First-principles data

Calculations on CoLaAsO₆ in C2 with r2SCAN+U shifted to the HSE06 gap yield an onset of direct absorption at 1 per μm of 2.96 eV, a theoretical onset above band gap of 0.08 eV, an onset of direct absorption at 10 per μm of 3.57 eV, a direct absorption at 589 nm of 0.00 per μm and an efficiency of an ideal solar cell 0.5 μm thick by direct absorption of 5.0 %. Calculations on Zr₂ON₂ in P1 with r2SCAN shifted to the HSE06 gap yield an onset of direct absorption at 1 per μm of 3.33 eV, a theoretical onset above band gap of 0.54 eV, an onset of direct absorption at 10 per μm of 3.90 eV, a direct absorption at 589 nm of 0.00 per μm and an efficiency of an ideal solar cell 0.5 μm thick by direct absorption of 2.7 %. Calculations on InPO₄ in C222₁ with r2SCAN shifted to the HSE06 gap yield an onset of direct absorption at 1 per μm of 5.61 eV, a theoretical onset above band gap of 0.83 eV, an onset of direct absorption at 10 per μm of 6.31 eV, a direct absorption at 589 nm of 0.00 per μm and an efficiency of an ideal solar cell 0.5 μm thick by direct absorption of 0.0 %. With r2SCAN shifted to the HSE06 gap, we obtain for AlCuF₅ in Immm an onset of direct absorption at 1 per μm of 4.88 eV, a theoretical onset above band gap of 0.12 eV, an onset of direct absorption at 10 per μm of 6.40 eV, a direct absorption at 589 nm of 0.00 per μm and an efficiency of an ideal solar cell 0.5 μm thick by direct absorption of 0.0 %. With r2SCAN shifted to the HSE06 gap+SOC, we obtain for BiCa₂SbO₆ in R-3 an onset of direct absorption at 1 per μm of 3.90 eV, a theoretical onset above band gap of 0.47 eV, an onset of direct absorption at 10 per μm of 3.90 eV, a direct absorption at 589 nm of 0.00 per μm and an efficiency of an ideal solar cell 0.5 μm thick by direct absorption of 0.1 %. With r2SCAN+rVV10 shifted to the HSE06 gap, we obtain for TbBrCl₂ in C2/m (remark: 4f levels left out) an onset of direct absorption at 1 per μm of 5.60 eV, a theoretical onset above band gap of 0.29 eV, an onset of direct absorption at 10 per μm of 5.75 eV, a direct absorption at 589 nm of 0.00 per μm and an efficiency of an ideal solar cell 0.5 μm thick by direct absorption of 0.0 %. Calculations on AgTaF6 in P42/mcm with r2SCAN shifted to the HSE06 gap yield an onset of direct absorption at 1 per μm of 5.80 eV, a theoretical onset above band gap of 0.27 eV, an onset of direct absorption at 10 per μm of 5.94 eV, a direct absorption at 589 nm of 0.00 per μm and an efficiency of an ideal solar cell 0.5 μm thick by direct absorption of 0.0 %. With r2SCAN+rVV10 shifted to the HSE06 gap, we obtain for Al₂Se₂S in C2/m an onset of direct absorption at 1 per μm of 3.27 eV, a theoretical onset above band gap of 0.44 eV, an onset of direct absorption at 10 per μm of 4.20 eV, a direct absorption at 589 nm of 0.00 per μm and an efficiency of an ideal solar cell 0.5 μm thick by direct absorption of 2.2 %. With r2SCAN+U shifted to the HSE06 gap, we obtain for TaCrO₄ in I4₁md an onset of direct absorption at 1 per μm of 4.37 eV, a theoretical onset above band gap of 0.34 eV, an onset of direct absorption at 10 per μm of 4.63 eV, a direct absorption at 589 nm of 0.00 per μm and an efficiency of an ideal solar cell 0.5 μm thick by direct absorption of 0.0 %. With r2SCAN+rVV10 shifted to the HSE06 gap, we obtain for CsRb(NH2)2 in Pm an onset of direct absorption at 1 per μm of 3.65 eV, a theoretical onset above band gap of 0.24 eV, an onset of direct absorption at 10 per μm of 5.23 eV, a direct absorption at 589 nm of 0.00 per μm and an efficiency of an ideal solar cell 0.5 μm thick by direct absorption of 0.9 %. Calculations on C₂H₁₀Co₂F₄N₂O₆P₂ in C2/c with r2SCAN+rVV10 shifted to the HSE06 gap yield an onset of direct absorption at 1 per μm of 4.90 eV, a theoretical onset above band gap of 0.00 eV, an onset of direct absorption at 10 per μm of 8.87 eV, a direct absorption at 589 nm of 0.00 per μm and an efficiency of an ideal solar cell 0.5 μm thick by direct absorption of 0.0 %. With r2SCAN+rVV10 shifted to the HSE06 gap, we obtain for Ac₂YRb₃S₆ in C2/m an onset of direct absorption at 1 per μm of 3.78 eV, a theoretical onset above band gap of 0.19 eV, an onset of direct absorption at 10 per μm of 3.98 eV, a direct absorption at 589 nm of 0.00 per μm and an efficiency of an ideal solar cell 0.5 μm thick by direct absorption of 0.3 %. With r2SCAN+rVV10 shifted to the HSE06 gap, we obtain for C₆H₆O₇ in P2₁2₁2₁ an onset of direct absorption at 1 per μm of 6.39 eV, a theoretical onset above band gap of 0.13 eV, an onset of direct absorption at 10 per μm of 6.88 eV, a direct absorption at 589 nm of 0.00 per μm and an efficiency of an ideal solar cell 0.5 μm thick by direct absorption of 0.0 %. With r2SCAN+U shifted to the HSE06 gap, we obtain for Cu3Fe4V6O24 in P1 an onset of direct absorption at 1 per μm of 3.37 eV, a theoretical onset above band gap of 0.10 eV, an onset of direct absorption at 10 per μm of 3.56 eV, a direct absorption at 589 nm of 0.00 per μm and an efficiency of an ideal solar cell 0.5 μm thick by direct absorption of 1.6 %. Calculations on SrSiO₃ in R-3c with r2SCAN shifted to the HSE06 gap yield an onset of direct absorption at 1 per μm of 7.00 eV, a theoretical onset above band gap of 0.81 eV, an onset of direct absorption at 10 per μm of 7.69 eV, a direct absorption at 589 nm of 0.00 per μm and an efficiency of an ideal solar cell 0.5 μm thick by direct absorption of 0.0 %. With r2SCAN shifted to the HSE06 gap, we obtain for Ta₂CuSr₃O₉ in C2/m an onset of direct absorption at 1 per μm of 3.93 eV, a theoretical onset above band gap of 0.13 eV, an onset of direct absorption at 10 per μm of 5.02 eV, a direct absorption at 589 nm of 0.00 per μm and an efficiency of an ideal solar cell 0.5 μm thick by direct absorption of 0.1 %. With r2SCAN+rVV10 shifted to the HSE06 gap, we obtain for C₁₄H₃₆Cd₂Cl₈N₆ in P-1 an onset of direct absorption at 1 per μm of 5.12 eV, a theoretical onset above band gap of 0.14 eV, an onset of direct absorption at 10 per μm of 6.34 eV, a direct absorption at 589 nm of 0.00 per μm and an efficiency of an ideal solar cell 0.5 μm thick by direct absorption of 0.0 %. Calculations on KHIBr in Pm with r2SCAN shifted to the HSE06 gap+SOC yield an onset of direct absorption at 1 per μm of 4.72 eV, a theoretical onset above band gap of 0.09 eV, an onset of direct absorption at 10 per μm of 4.99 eV, a direct absorption at 589 nm of 0.00 per μm and an efficiency of an ideal solar cell 0.5 μm thick by direct absorption of 0.0 %. Calculations on Ho₂₁Cs₆S₃₄Cl in C2/m with r2SCAN+rVV10 shifted to the HSE06 gap (remark: 4f levels left out) yield an onset of direct absorption at 1 per μm of 3.21 eV, a theoretical onset above band gap of 0.45 eV, an onset of direct absorption at 10 per μm of 3.66 eV, a direct absorption at 589 nm of 0.00 per μm and an efficiency of an ideal solar cell 0.5 μm thick by direct absorption of 2.9 %. Calculations on C₆H₈ClN₃O₅ in P-1 with r2SCAN+rVV10 shifted to the HSE06 gap yield an onset of direct absorption at 1 per μm of 4.27 eV, a theoretical onset above band gap of 0.10 eV, an onset of direct absorption at 10 per μm of 4.27 eV, a direct absorption at 589 nm of 0.00 per μm and an efficiency of an ideal solar cell 0.5 μm thick by direct absorption of 0.0 %. Calculations on ZnZrF6 in R-3 with r2SCAN shifted to the HSE06 gap yield an onset of direct absorption at 1 per μm of 8.66 eV, a theoretical onset above band gap of 0.16 eV, an onset of direct absorption at 10 per μm of 8.68 eV, a direct absorption at 589 nm of 0.00 per μm and an efficiency of an ideal solar cell 0.5 μm thick by direct absorption of 0.0 %. Calculations on C₁₁H₈BrN₃O in P-1 with r2SCAN+rVV10 shifted to the HSE06 gap yield an onset of direct absorption at 1 per μm of 3.17 eV, a theoretical onset above band gap of 0.07 eV, an onset of direct absorption at 10 per μm of 3.42 eV, a direct absorption at 589 nm of 0.00 per μm and an efficiency of an ideal solar cell 0.5 μm thick by direct absorption of 2.9 %. Calculations on Be₂BaK₂H₈ in R-3m with r2SCAN shifted to the HSE06 gap yield an onset of direct absorption at 1 per μm of 5.46 eV, a theoretical onset above band gap of 0.33 eV, an onset of direct absorption at 10 per μm of 5.49 eV, a direct absorption at 589 nm of 0.00 per μm and an efficiency of an ideal solar cell 0.5 μm thick by direct absorption of 0.0 %. Calculations on HgYKS₃ in Cmcm with r2SCAN+rVV10 shifted to the HSE06 gap yield an onset of direct absorption at 1 per μm of 2.96 eV, a theoretical onset above band gap of 0.07 eV, an onset of direct absorption at 10 per μm of 3.87 eV, a direct absorption at 589 nm of 0.00 per μm and an efficiency of an ideal solar cell 0.5 μm thick by direct absorption of 5.0 %. Calculations on BaMo2O4(PO4)2 in P21/c with r2SCAN shifted to the HSE06 gap yield an onset of direct absorption at 1 per μm of 4.55 eV, a theoretical onset above band gap of 0.06 eV, an onset of direct absorption at 10 per μm of 4.77 eV, a direct absorption at 589 nm of 0.00 per μm and an efficiency of an ideal solar cell 0.5 μm thick by direct absorption of 0.0 %. Calculations on Ag2B2SeS3 in C2 with r2SCAN shifted to the HSE06 gap yield an onset of direct absorption at 1 per μm of 3.31 eV, a theoretical onset above band gap of 0.57 eV, an onset of direct absorption at 10 per μm of 3.66 eV, a direct absorption at 589 nm of 0.00 per μm and an efficiency of an ideal solar cell 0.5 μm thick by direct absorption of 2.1 %. With r2SCAN shifted to the HSE06 gap, we obtain for monazite-type NdAsO₄ (remark: 4f levels left out) an onset of direct absorption at 1 per μm of 6.60 eV, a theoretical onset above band gap of 0.36 eV, an onset of direct absorption at 10 per μm of 7.12 eV, a direct absorption at 589 nm of 0.00 per μm and an efficiency of an ideal solar cell 0.5 μm thick by direct absorption of 0.0 %. Calculations on C₃₂H₂₈Cl₂CuN₄ in P-1 with r2SCAN+rVV10 shifted to the HSE06 gap yield an onset of direct absorption at 1 per μm of 3.87 eV, a theoretical onset above band gap of 0.83 eV, an onset of direct absorption at 10 per μm of 4.79 eV, a direct absorption at 589 nm of 0.00 per μm and an efficiency of an ideal solar cell 0.5 μm thick by direct absorption of 0.7 %. With r2SCAN+U shifted to the HSE06 gap, we obtain for SnVO4 in Cmmm an onset of direct absorption at 1 per μm of 2.84 eV, a theoretical onset above band gap of 0.10 eV, an onset of direct absorption at 10 per μm of 4.26 eV, a direct absorption at 589 nm of 0.00 per μm and an efficiency of an ideal solar cell 0.5 μm thick by direct absorption of 6.0 %. With r2SCAN shifted to the HSE06 gap+SOC, we obtain for Ra₂PoF₈ in Imm2 an onset of direct absorption at 1 per μm of 5.28 eV, a theoretical onset above band gap of 0.05 eV, an onset of direct absorption at 10 per μm of 5.37 eV, a direct absorption at 589 nm of 0.00 per μm and an efficiency of an ideal solar cell 0.5 μm thick by direct absorption of 0.0 %. With r2SCAN+U shifted to the HSE06 gap, we obtain for Cr₂Ba₂FrF₁₁ in I4/mmm an onset of direct absorption at 1 per μm of 6.88 eV, a theoretical onset above band gap of 0.99 eV, an onset of direct absorption at 10 per μm of 6.91 eV, a direct absorption at 589 nm of 0.00 per μm and an efficiency of an ideal solar cell 0.5 μm thick by direct absorption of 0.0 %. Calculations on ZnRaO₂ in P3₁21 with r2SCAN shifted to the HSE06 gap yield an onset of direct absorption at 1 per μm of 3.44 eV, a theoretical onset above band gap of 0.05 eV, an onset of direct absorption at 10 per μm of 4.36 eV, a direct absorption at 589 nm of 0.00 per μm and an efficiency of an ideal solar cell 0.5 μm thick by direct absorption of 1.4 %.